First-principles data

r2SCAN meta-GGA predicts that orthorhombic La-Cu-Ga compound LaCu2Ga5 [Immm] has a first-neighbor distance r(Cu–Ga) of 2.38 Å and a first-neighbor distance r(La–Cu) of 3.25 Å.
r2SCAN meta-GGA gives Sr3ScRu2O9 [P21/c] a first-neighbor distance r(Ru–O) of 1.93 Å, a first-neighbor distance r(Sc–O) of 2.07 Å and a first-neighbor distance r(Sr–O) of 2.53 Å.
r²SCAN+U gives triclinic Li2Ni3O6 (lithium nickel oxide) [P-1] a first-neighbor distance r(Ni–O) of 1.87 Å and a first-neighbor distance r(Li–O) of 2.02 Å.
r2SCAN meta-GGA gives orthorhombic Ti5Ta5Ge6 (titanium tantalum germanide) [Amm2] a nearest-neighbour Ti–Ti distance of 2.56 Å, a first-neighbor distance r(Ta–Ge) of 2.62 Å and a first-neighbor distance r(Ti–Ge) of 2.62 Å.
r2SCAN meta-GGA gives B20 NiSi [P2_13] a first-neighbor distance r(Ni–Si) of 2.33 Å.
r²SCAN+rVV10 gives orthorhombic Sr-Bi compound Sr2Bi3 [Immm] a nearest-neighbour Bi–Bi distance of 3.23 Å and a first-neighbor distance r(Sr–Bi) of 3.49 Å.
r2SCAN meta-GGA gives monoclinic Sr-Al-Sn compound Sr5Al2Sn7 [C2/m] a first-neighbor distance r(Al–Sn) of 2.61 Å, a nearest-neighbour Sn–Sn distance of 2.88 Å and a first-neighbor distance r(Sr–Sn) of 3.30 Å.
r2SCAN meta-GGA predicts that monoclinic NaV5Se8 (sodium vanadium selenide) [Cm] has a first-neighbor distance r(V–Se) of 2.40 Å and a first-neighbor distance r(Na–Se) of 3.14 Å.
r²SCAN+rVV10 gives rhombohedral AsISrYb [R3m] a first-neighbor distance r(Yb–As) of 2.89 Å, a first-neighbor distance r(Sr–As) of 3.05 Å and a first-neighbor distance r(Yb–I) of 3.33 Å.
r2SCAN meta-GGA gives trigonal YPt2O6 (yttrium platinum oxide) [P-31m] a first-neighbor distance r(Pt–O) of 1.99 Å and a first-neighbor distance r(Y–O) of 2.28 Å.
r2SCAN meta-GGA predicts that monoclinic Y-Cu-Au compound Y2Cu2Au [C2/m] has a nearest-neighbour Cu–Cu distance of 2.48 Å, a first-neighbor distance r(Cu–Au) of 2.56 Å and a first-neighbor distance r(Y–Cu) of 2.94 Å.
r2SCAN meta-GGA gives hexagonal Ba7Cl2H12 [P-6] a first-neighbor distance r(Ba–H) of 2.57 Å and a first-neighbor distance r(Ba–Cl) of 3.32 Å.
r²SCAN+U+rVV10 predicts that Fe(NO3)3·5H2O [P-1] has a first-neighbor distance r(H–O) of 0.97 Å, a first-neighbor distance r(N–O) of 1.22 Å and a first-neighbor distance r(Fe–O) of 1.99 Å.
r2SCAN meta-GGA predicts that tetragonal Sc-Fe-In compound Sc2FeIn [P4/mmm] has a first-neighbor distance r(Sc–Fe) of 2.79 Å and a first-neighbor distance r(Sc–In) of 3.10 Å.
r²SCAN+rVV10 predicts that trigonal Cl6LiNaSb [P-31c] has a first-neighbor distance r(Sb–Cl) of 2.52 Å, a first-neighbor distance r(Li–Cl) of 2.54 Å and a first-neighbor distance r(Na–Cl) of 2.79 Å.
r²SCAN+rVV10 gives monoclinic Cs2AgHg2Br8 (cesium silver mercury bromide) [C2/m] a first-neighbor distance r(Hg–Br) of 2.47 Å, a first-neighbor distance r(Ag–Br) of 2.60 Å and a first-neighbor distance r(Cs–Br) of 3.60 Å.
r2SCAN meta-GGA predicts that hexagonal Ac3BO9Ru [P6_3] has a first-neighbor distance r(B–O) of 1.38 Å, a first-neighbor distance r(Ru–O) of 1.88 Å and a first-neighbor distance r(Ac–O) of 2.49 Å.
r²SCAN+rVV10 predicts that monoclinic Fr2Pd2AuAs2 (francium palladium gold arsenide) [C2/m] has a first-neighbor distance r(Pd–As) of 2.44 Å, a first-neighbor distance r(Au–As) of 2.47 Å and a first-neighbor distance r(Fr–Au) of 3.49 Å.
r²SCAN+rVV10 gives orthorhombic KAgUSe3 (potassium silver uranium selenide) [Cmcm] a first-neighbor distance r(Ag–Se) of 2.58 Å, a first-neighbor distance r(U–Se) of 2.87 Å and a first-neighbor distance r(K–Se) of 3.29 Å.
r2SCAN meta-GGA gives Mg5TiZn6 [Cmmm] a first-neighbor distance r(Ti–Zn) of 2.72 Å and a first-neighbor distance r(Mg–Zn) of 2.75 Å.
r²SCAN+rVV10 predicts that tetragonal SnS (tin sulfide) [I4/m] has a first-neighbor distance r(Sn–S) of 2.57 Å.
r2SCAN meta-GGA predicts that orthorhombic GePd2Sb [Pmc2_1] has a first-neighbor distance r(Pd–Ge) of 2.51 Å and a first-neighbor distance r(Pd–Sb) of 2.65 Å.
r²SCAN+rVV10 gives monoclinic MnS3SbTl [P2_1/m] a first-neighbor distance r(Mn–S) of 2.39 Å, a first-neighbor distance r(Sb–S) of 2.45 Å and a first-neighbor distance r(Tl–S) of 3.13 Å.
r2SCAN meta-GGA predicts that orthorhombic Sc2ZrPd4Si4 (scandium zirconium palladium silicide) [Immm] has a first-neighbor distance r(Pd–Si) of 2.41 Å, a first-neighbor distance r(Sc–Si) of 2.85 Å and a first-neighbor distance r(Zr–Si) of 2.86 Å.